Calculated properties

r2SCAN + spin-orbit coupling predicts that electrons in α-triphosphorus pentanitride (space group C2/c) has a S (300 K, doping 1e+18 cm⁻³) of -612 uV/K, a S (300 K, doping 1e+19 cm⁻³) of -415 uV/K and a S (300 K, doping 1e+20 cm⁻³) of -223 uV/K.